Simulation summary

Compound, Symmetry, Method, Remark, Result
AlGaTe2, R3m, r²SCAN+rVV10, -, net magnetic moment 0.00 μB/formula unit
Rb2ReI6, Fm-3m, TASK, not the ground state, total spin moment 3.00 μB/formula unit
Ni4GaSi, Pmn21, DFT-PBEsol, -, total magnetic moment 0.00 μB per formula unit
L12 NiFe3, Pm-3m, DFT-r2SCAN, -, magnetic moment 9.2 μB/formula unit
HoSbTe, P4/nmm, DFT-PBE, 4f moments left out, magnetic moment 0.00 μB per formula unit
IrSrSi2As, I4mm, DFT-r2SCAN, -, total magnetic moment 0.00 μB per formula unit
Y2GeTe, R-3m, DFT-r2SCAN, -, net moment 0.00 μB/formula unit
CuYS2, P212121, r²SCAN+rVV10, -, net moment per formula unit 0.00 μB
K3PO4, Pnma, DFT-r2SCAN, -, net magnetic moment 0.00 μB/formula unit
SnCdRu4Ta2, P4/mmm, r²SCAN+rVV10, -, magnetic moment per formula unit 0.00 μB
Cu2CdO2, I41/amd, DFT-HSE06, -, total spin moment 0.00 μB per formula unit
CoLaGe, P4/nmm, DFT-PBEsol, the magnetic order is undecided, total spin moment 0.37 μB per formula unit
Pt2Gd, Imma, DFT-r2SCAN, -, net magnetic moment 7.09 μB per formula unit
PbIn2TlBa, I-4m2, DFT-r2SCAN, -, net moment 0.00 μB per formula unit
Mn5LiO8, R3m, DFT-r2SCAN, another spin order may be lower, total magnetic moment 19.99 μB/formula unit
ZnFe3Ti2, P63/mmc, DFT-r2SCAN, -, net magnetic moment per formula unit 3.39 μB
Cr12B3As2P4, Pm, DFT-PBE, another spin order may be lower, total spin moment per formula unit 8.32 μB
TaAl5La3O14, C2, DFT-r2SCAN, the magnetic order is undecided, net moment 1.00 μB/formula unit
Hf2Ba5S11, P1, r²SCAN+rVV10, -, net magnetic moment 0.00 μB per formula unit
CdCl2-type CoCl2, -, HSE03, other calculations of this phase find no net moment, net moment per formula unit 3.0 μB
PdCo, P-6m2, DFT-PBEsol, -, total spin moment 2.26 μB/formula unit
CrRb3Si2O7, C2/c, PBE+U, another spin order may be lower, total magnetic moment 3.00 μB/formula unit
11 Å tobermorite (Ca5Si6O17·5H2O), Cm, r²SCAN+rVV10, -, magnetic moment 0.00 μB per formula unit
FeCo4Ni, P3m1, HSE12, "doubtful: the run may have ended in a false, metastable or unconverged electronic or spin state; another spin order may be lower", total spin moment 11.48 μB per formula unit